Formula  Symmetry  System  Method  Result
BiInSe2  #12  -  hybrid DFT (HSE06)  calculated band gap including spin-orbit coupling 0.00 eV
(Ga0.875As0.125)2O3  #12  random solid solution  hybrid DFT (HSE06)  calculated band gap including spin-orbit coupling 2.79 eV
La2SbP  #123  -  hybrid DFT (HSE06)  calculated band gap including spin-orbit coupling 0.00 eV
TiAu9  C2/m  -  DFT (r2SCAN)  calculated band gap including spin-orbit coupling 0.00 eV
AgIn(Se0.75S0.25)2  #122  random solid solution  hybrid DFT (HSE06)  calculated band gap including spin-orbit coupling 1.03 eV; calculated band-gap bowing 0.02 eV
HfGa2Al  #119  -  DFT (r2SCAN)  calculated band gap including spin-orbit coupling 0.00 eV
Sc4Pt7Si2  Pbam  -  DFT (r2SCAN)  calculated band gap including spin-orbit coupling 0.00 eV
Ti3Rh2Pt  #123  -  DFT (r2SCAN)  calculated band gap including spin-orbit coupling 0.00 eV
In12GeSi12Se35  Cm  -  r²SCAN+rVV10  calculated band gap including spin-orbit coupling 0.60 eV
K4Y3BiO8  R-3m  -  hybrid DFT (HSE06)  calculated band gap including spin-orbit coupling 3.54 eV
Ta5RhPt4  P4/mmm  -  DFT (r2SCAN)  calculated band gap including spin-orbit coupling 0.00 eV
Pt31GeS32  #8  -  r²SCANh  calculated band gap including spin-orbit coupling 0.80 eV; mass per unit volume 9.93 g/cm³; energy above the convex hull of competing phases 56 meV atom⁻¹
Au2PdGa  #69  -  DFT (r2SCAN)  calculated band gap including spin-orbit coupling 0.00 eV
Pu3I7Cl  #156  -  r²SCAN+rVV10  calculated band gap including spin-orbit coupling 0.00 eV
AlSbAs (As fraction 0.255)  #216  random solid solution  hybrid DFT (HSE06)  calculated band gap including spin-orbit coupling 1.56 eV; calculated minimum of E_c(k) − E_v(k) over the k-points evaluated 3.00 eV; calculated band-gap bowing 0.67 eV
CuSnBi  F-43m  -  DFT (r2SCAN)  calculated band gap including spin-orbit coupling 0.00 eV
TaRh2Cu  #123  -  DFT (r2SCAN)  calculated band gap including spin-orbit coupling 0.00 eV
ZrCoIrGa  #216  -  DFT (r2SCAN)  calculated band gap including spin-orbit coupling 0.00 eV
Cu2HfAl  P63/mmc  -  DFT (r2SCAN)  calculated band gap including spin-orbit coupling 0.00 eV
PaAgSbN  #129  -  DFT (r2SCAN)  calculated band gap including spin-orbit coupling 0.00 eV
AuTh2Nb3O12  #15  -  hybrid DFT (HSE06)  calculated band gap including spin-orbit coupling 3.08 eV
Y2AgAu3  #99  -  DFT (r2SCAN)  calculated band gap including spin-orbit coupling 0.00 eV
LaCu2InSn  #129  -  DFT (r2SCAN)  calculated band gap including spin-orbit coupling 0.00 eV
Ge0.619Si0.381O2  #136  random solid solution  hybrid DFT (HSE06)  calculated band gap including spin-orbit coupling 4.77 eV; calculated band-gap bowing 1.95 eV